Calculated properties

compound; space group; theory; formation energy per atom [eV atom⁻¹]
CaGeIn2O6; R-3; hybrid DFT (HSE06); -1.95